Calculated properties

Pm2GeI2 in P-3m1
functional: r2SCAN+rVV10
splitting of the top two valence bands: 0.00 eV

Ti2ZnAl in P4/mmm, tetragonal
functional: r²SCAN
magnetic moment per atom: 0.00 μB per atom

TiS2 in P-3m1, trigonal
functional: HSE06+D3
calculated VBM–CBM gap: 0.38 eV
experiment: optical gap = 0.7 eV (C6, 298 K, Ti1+xS2, x near 0)

Ge2AsSe in R-3m
functional: PBEsol
calculated VBM–CBM gap: 0.00 eV

Mn2TaSe6 in C2/m, monoclinic
functional: r2SCAN+rVV10
d ln M/d ln V: 0.40
hydrostatic bulk modulus: 30.4 GPa

cubic PtP2(100)/rock-salt MgO(100) heterojunction
functional: r2SCAN+rVV10 with HSE06 band edges
band offset VBM(PtP2) − VBM(MgO): 0.636 eV
band offset CBM(PtP2) − CBM(MgO): -4.30 eV

defect chalcopyrite ZnIn2Se4
functional: r2SCAN and r2SCAN+rVV10
largest component of the Pockels tensor: 4.44 pm/V
maximum electro-optic figure of merit n³r: 80.0 pm/V
largest electro-optic n³r normalised to the permittivity along the field: 7.82 pm/V

a-In20Ge49Se31
functional: r2SCAN with HSE06's shift
remark: a learned potential made the glass; this method failed a lab check: Tauc gap, between like materials
calculated optical band gap Eg from the Tauc plot: 0.439 eV